Calculated properties

Formula	Symmetry	System	Functional	Result
Ga2PtSr	Cmcm	-	r²SCAN	density of states at the Fermi level with spin-orbit coupling 0.47 per eV per atom
Pd2RbF5	Imma	-	r²SCAN	specific heat c_v at 298 K 0.445 kJ/(kg K)
Ba3AuO4	Cmmm	(221) surface	r2SCAN+rVV10	surface energy 0.67 J/m^2
GaKH2	Cmcm	conduction electrons	HSE06 with spin–orbit coupling	300 K Seebeck coefficient when doped to 1e+18 carriers per cubic centimeter -346 uV/K; 300 K Seebeck coefficient when doped to 1e+19 carriers per cubic centimeter -163 uV/K; 300 K Seebeck coefficient when doped to 1e+20 carriers per cubic centimeter -49 uV/K